Simulation summary

Compound & Symmetry & Functional & Result \\
\hline
Sr$_2$Rh$_2$GeSi & #99 & r2SCAN meta-GGA & cell volume 150.9 Å³; number of formula units Z 1 \\
Ti$_2$Sn & #194 & DFT (PBEsol) & volume of the unit cell (6 atoms) 106.2 Å³; volume per atom 17.70 Å³ \\